Calculated properties

According to r2SCAN+rVV10, polar orthorhombic HfO2 (#29) has a net magnetic moment of 0.00 μB/formula unit.
At the HSE06 level, Ruddlesden-Popper F7K3Zn2 shows a net magnetic moment of 0.00 μB/formula unit.